Computed values

According to DD-RSH-CAM, a vacant S site (Va_{S}) in ordered MgSe0.8S0.2 in Immm (remark: further charges may be stable) has a (+2/+1) level relative to the valence band maximum of 2.30 eV, a (+2/+1) level's depth below the conduction band minimum of 0.84 eV, a (+1/0) level relative to the valence band maximum of 2.49 eV and a (+1/0) level's depth below the conduction band minimum of 0.66 eV.